{"formula": "Ag2CaF8Rh", "sg": "P2/m, no. 10", "xc": "r²SCAN", "site-averaged Ag spin moment (incl. induced contributions) [μB]": 0.38, "site-averaged Rh spin moment (incl. induced contributions) [μB]": 0.24}
{"formula": "BiCrSe3", "sg": "P21/m, no. 11", "xc": "r2SCAN+rVV10", "site-averaged Cr spin moment (incl. induced contributions) [μB]": 3}
{"formula": "BaFe2P2", "sg": "I4/mmm", "xc": "r²SCAN", "site-averaged Fe spin moment (incl. induced contributions) [μB]": 2.64}
{"formula": "Ca2CoN2Ni", "sg": "Pmmm, no. 47", "xc": "r²SCAN", "site-averaged Ni spin moment (incl. induced contributions) [μB]": 0.61, "site-averaged Co spin moment (incl. induced contributions) [μB]": 1.38}